| crystal | symmetry | case | theory | remark | result |
|---|---|---|---|---|---|
| CoAuCuSn3 | P-3m1 | (10-10) surface, 3.5 Å film | PBEsol+DMFT | - | Sommerfeld coefficient γ 85.14 mJ/(mol K²) |
| BaSrMg2F8 | I-4 | - | DFT (r2SCAN) | - | heat capacity at constant volume (50 K) 65 J/(mol K); heat capacity at constant volume (100 K) 144 J/(mol K); heat capacity at constant volume (200 K) 226 J/(mol K); heat capacity at constant volume (298 K) 258 J/(mol K); heat capacity at constant volume (600 K) 288 J/(mol K); heat capacity at constant volume (1000 K) 295 J/(mol K) |
| CrNi2Rh5 | I4/mmm | - | DFT (r2SCAN) | - | E_above_hull 25 meV atom⁻¹; cohesive energy per atom 5.05 eV atom⁻¹; density of states at the Fermi level 1.01 per eV per atom; γ$_{bare}$ 18.96 mJ/(mol K²); calculated density 10.96 g/cc |
| La2Pd2Au | Cmmm | - | DFT (r2SCAN) | - | E_above_hull 3 meV atom⁻¹; cohesive energy per atom 4.78 eV atom⁻¹; density of states at the Fermi level 0.68 per eV per atom; γ$_{bare}$ 8.05 mJ/(mol K²); calculated density 9.55 g/cc; energy of formation including the spin-orbit interaction -0.889 eV atom⁻¹ |
| Au6 Cu2 Mn1 | #12 | - | DFT (r2SCAN) | - | E_above_hull 37 meV atom⁻¹; cohesive energy per atom 3.60 eV atom⁻¹; density of states at the Fermi level 0.29 per eV per atom; γ$_{bare}$ 6.12 mJ/(mol K²); calculated density 15.68 g/cc; energy of formation including the spin-orbit interaction -0.108 eV atom⁻¹ |
| Co2Pt2Ni | Imm2 | -0.75% biaxial strain in the (001) plane | PBEsol+DMFT | - | Sommerfeld coefficient γ 80.40 mJ/(mol K²) |
| Ni6 Pd1 Pt5 | #71 | - | DFT (r2SCAN) | - | E_above_hull 10 meV atom⁻¹; cohesive energy per atom 5.14 eV atom⁻¹; density of states at the Fermi level 1.06 per eV per atom; γ$_{bare}$ 29.9 mJ/(mol K²); calculated density 15.17 g/cc; energy of formation including the spin-orbit interaction -0.099 eV atom⁻¹ |
| LiAl(SeO4)2 | C2 | - | r2SCAN, harmonic | - | edge wavenumber ratio ν$_{high}$/ν$_{low}$ for the first gap in the r2SCAN lattice vibration spectrum (1 in the absence of a gap) 1.05; zero-point energy E$_{ZP}$ from r2SCAN phonons 81.5 meV atom⁻¹; lattice vibrational entropy (r2SCAN, T = 298 K) 239 J/(mol K) |
| Ag2 Co3 Ru3 | #156 | - | PBEsol+DMFT | not the ground state | Sommerfeld coefficient γ 51.528 mJ/(mol K²) |
| Bi2 Cu2 O5 | #84 | - | PET-OMat, harmonic, at constant volume, on a structure that the potential relaxed and DFT didn't | - | harmonic heat capacity at 298 K by a learned potential 194.4 J/(mol K) |
| amorphous Si57K30B13 oxide | - | - | r2SCAN+rVV10 | a learned potential made the glass | vibrational contribution to the entropy at 300 K 2.18 k_B per atom; E$_{ZPE}$ 94.6 meV atom⁻¹ |
| Ag2 Cl7 K2 Na1 | #139 | - | r2SCAN+rVV10 | - | E_above_hull 72 meV atom⁻¹; cohesive energy per atom 2.93 eV atom⁻¹; density of states at the Fermi level 0.17 per eV per atom; γ$_{bare}$ 4.7 mJ/(mol K²); calculated density 2.98 g/cc |
| Ca2 Fe2 N3 | #12 | -1.6% [010] uniaxial strain | PBEsol+DMFT | - | Sommerfeld coefficient γ 24.059 mJ/(mol K²) |
| In3 Zn1 | #166 | - | DFT (r2SCAN) | - | E_above_hull 60 meV atom⁻¹; cohesive energy per atom 2.12 eV atom⁻¹; density of states at the Fermi level 0.37 per eV per atom; γ$_{bare}$ 3.48 mJ/(mol K²); calculated density 7.14 g/cc |
| Co1 In1 Sn2 | #12 | - | PET-OMat, harmonic, at constant volume, on a structure that the potential relaxed and DFT didn't | - | harmonic heat capacity at 298 K by a learned potential 96.4 J/(mol K) |
| Cu1 Ti2 W1 | #123 | - | PET-OMAD-S (machine-learned potential) | - | wavenumber of the lowest-lying optical phonon at the Brillouin zone centre (negative if imaginary) 140.3 cm⁻¹; coefficient of linear expansion at 300 K averaged over the three principal axes 9.476 ppm/K; heat-capacity-weighted average of the mode Grüneisen parameters at 300 K 1.610; heat capacity C$_p$ at 300 K 94.80 J/(mol K); entropy at 298.15 K 128.36 J/(mol K) |
| Hf1 N6 Ti4 | #63 | - | DFT (r2SCAN) | - | E_above_hull 11 meV atom⁻¹; cohesive energy per atom 6.73 eV atom⁻¹; density of states at the Fermi level 0.33 per eV per atom; γ$_{bare}$ 8.7 mJ/(mol K²); calculated density 6.83 g/cc; energy of formation including the spin-orbit interaction -1.832 eV atom⁻¹ |
| Ge2 Rh5 Sc2 Zn1 | #127 | - | DFT (r2SCAN) | - | E_above_hull 63 meV atom⁻¹; cohesive energy per atom 5.24 eV atom⁻¹; density of states at the Fermi level 0.19 per eV per atom; γ$_{bare}$ 4.4 mJ/(mol K²); calculated density 8.77 g/cc |
| Cu1 P1 Si1 Zr1 | #129 | - | DFT (r2SCAN) | - | E_above_hull 18 meV atom⁻¹; cohesive energy per atom 5.20 eV atom⁻¹; density of states at the Fermi level 0.14 per eV per atom; γ$_{bare}$ 1.32 mJ/(mol K²); calculated density 5.83 g/cc |
| Se2 Ti1 | #166 | external pressure of 4 GPa | PBEsol+DMFT | - | Sommerfeld coefficient γ 2.145 mJ/(mol K²) |
| Mo1 Si1 | #129 | - | PET-OMAD-S (machine-learned potential) | - | entropy at 298.15 K 46.14 J/(mol K) |
| Au1 Ni6 Y12 | #204 | - | DFT (r2SCAN) | - | E_above_hull 30 meV atom⁻¹; cohesive energy per atom 4.58 eV atom⁻¹; density of states at the Fermi level 1.04 per eV per atom; γ$_{bare}$ 46.6 mJ/(mol K²); calculated density 5.98 g/cc; energy of formation including the spin-orbit interaction -0.331 eV atom⁻¹ |
| B1 Ba1 La1 S4 | #11 | - | DFT (r2SCAN) | - | heat capacity at constant volume (50 K) 46.2 J/(mol K); heat capacity at constant volume (100 K) 91.0 J/(mol K); heat capacity at constant volume (200 K) 133.7 J/(mol K); heat capacity at constant volume (298 K) 151.9 J/(mol K); heat capacity at constant volume (600 K) 168.0 J/(mol K); heat capacity at constant volume (1000 K) 172.2 J/(mol K) |
| As1 Mo1 P1 | #12 | - | PBEsol+DMFT | - | Sommerfeld coefficient γ 1.860 mJ/(mol K²) |
| Be6 Cu7 | #166 | - | r2SCAN, harmonic, at constant volume | - | molar heat capacity at constant volume at 298 K (harmonic, r²SCAN) 261 J/(mol K) |
| B7 Cr1 Hf3 | #63 | - | DFT (r2SCAN) | - | E_above_hull 53 meV atom⁻¹; cohesive energy per atom 6.89 eV atom⁻¹; density of states at the Fermi level 0.15 per eV per atom; γ$_{bare}$ 4.0 mJ/(mol K²); calculated density 10.22 g/cc; energy of formation including the spin-orbit interaction -0.899 eV atom⁻¹ |
| Bi2 Mg1 Te4 | #166 | - | r2SCAN+rVV10 | - | heat capacity at constant volume (50 K) 98.7 J/(mol K); heat capacity at constant volume (100 K) 146.3 J/(mol K); heat capacity at constant volume (200 K) 166.6 J/(mol K); heat capacity at constant volume (298 K) 170.8 J/(mol K); heat capacity at constant volume (600 K) 173.6 J/(mol K); heat capacity at constant volume (1000 K) 174.3 J/(mol K) |
| amorphous (TiO$_2$)$_{0.895}$(La$_2$O$_3$)$_{0.053}$(ZrO$_2$)$_{0.053}$ | - | - | r2SCAN+rVV10 | a learned potential made the glass | vibrational contribution to the entropy at 300 K 2.13 k_B per atom; E$_{ZPE}$ 72.9 meV atom⁻¹ |
| La2Rh | Cmcm | - | DFT (r2SCAN) | - | E_above_hull 35 meV atom⁻¹; cohesive energy per atom 5.01 eV atom⁻¹; density of states at the Fermi level 0.91 per eV per atom; γ$_{bare}$ 6.48 mJ/(mol K²); calculated density 7.21 g/cc |
| Co4 Cu1 Ni3 | #12 | - | PBEsol+DMFT | - | Sommerfeld coefficient γ 149.76 mJ/(mol K²) |
| V2PtN | R-3m | - | DFT (r2SCAN) | - | E_above_hull 90 meV atom⁻¹; cohesive energy per atom 5.88 eV atom⁻¹; density of states at the Fermi level 0.62 per eV per atom; γ$_{bare}$ 5.88 mJ/(mol K²); calculated density 11.08 g/cc; energy of formation including the spin-orbit interaction -0.924 eV atom⁻¹ |
| Co | #225 | (111) surface plane, 14.0 Å thick layer | PBEsol+DMFT | - | Sommerfeld coefficient γ 12.73 mJ/(mol K²) |